{"formula": "InZr₃Hf₃", "sg": "P6₃/m", "xc": "r²SCAN+D3(BJ)+SOC", "density of states within about 0.4 eV of the Fermi level [states/eV per atom]": 0.936}
{"formula": "SnMnNa₂O₄", "sg": "P2/m", "case": "magnetic moments reversed on every other (001) plane", "xc": "r²SCAN", "magnetic moment [μB per atom]": 0.00}
{"formula": "hexagonal Sc3In", "sg": "P63/mmc", "xc": "r²SCAN", "shear modulus [GPa]": 43, "Young's modulus [GPa]": 107}
{"formula": "ZrScCuS₄", "sg": "Imma", "xc": "HSE", "calculated band gap [eV]": 0.75}
{"formula": "WTi₁₅O₃₂", "sg": "Fmmm", "xc": "r²SCANh", "volume [Å³ per atom]": 10.4}
{"formula": "In₂Sr₈P", "sg": "C2/m", "xc": "r²SCAN", "magnetic moment [μB per atom]": 0.11}
{"formula": "Ti₂EuNaO₆", "sg": "Pmn2₁", "xc": "HSE", "calculated band gap [eV]": 2.94}
{"formula": "Ir₃U₂Si₅", "sg": "Ibam", "xc": "r²SCAN", "nearest neighbours (Ir–Si) [Å]": 2.34, "nearest neighbours (U–Si) [Å]": 2.98}
{"formula": "NiSe (nickel monoselenide)", "sg": "P6₃/m", "case": "(0001) surface plane, 5.6 Å thick film", "xc": "GAM", "density of states within about 0.2 eV of the Fermi level [states/eV per atom]": 1.147}
{"formula": "NaB3H8", "sg": "Pmn21", "xc": "r²SCAN+rVV10", "bulk modulus [GPa]": 19}
{"formula": "amorphous silicon boron oxynitride (B/(Si+B) = 0.25, N/(N+O) = 0.51)", "xc": "r²SCAN+rVV10", "remark": "a learned potential made the glass", "longitudinal speed of sound [km/s]": 8.04, "transverse speed of sound [km/s]": 4.66}
{"formula": "In₃Se₄", "sg": "R3̄m", "xc": "r²SCAN+rVV10, for its lowest face", "surface energy [J/m²]": 0.14, "work function [eV]": 5.17}
{"formula": "ordered Sr₁.₅Ca₀.₅Cu", "sg": "C2/m", "xc": "r²SCAN", "resistivity times mean free path along worst axis [×10⁻¹⁶ Ω m²]": 30.7, "spin polarisation of current [%]": -1}
{"formula": "Zr₃Sc₇", "sg": "C2/m", "xc": "r²SCAN", "magnetic moment [μB per atom]": 0.00}
{"formula": "MgRu4Sn3", "sg": "I4/mmm", "xc": "r²SCAN", "field gradient Vzz (Mg) [×10²¹ V/m²]": -0.13, "field gradient's asymmetry (Mg)": 0.00, "quadrupole coupling size (Mg) [MHz]": 0.636, "highest NQR line (Mg) [MHz]": 0.191, "field gradient Vzz (Ru) [×10²¹ V/m²]": 1.76, "field gradient's asymmetry (Ru)": 0.64}
{"formula": "AlYBa₂Se₅", "sg": "P1̄", "case": "magnesium substituting for yttrium (MgY)", "xc": "HSE", "transition level above valence band (+1/-1) [eV]": 0.61, "transition level below conduction band (+1/-1) [eV]": 1.92}